PET-OMat-S (machine-learned potential) run on GeNi3Pd2RuSi2 [Amm2] finished: cell volume V = 232.0 Å³, number of atoms in the cell = 18
DFT-HSE06 run on Al2Nb5Ti [P-4m2] finished: cell volume V (8 atoms) = 136.6 Å³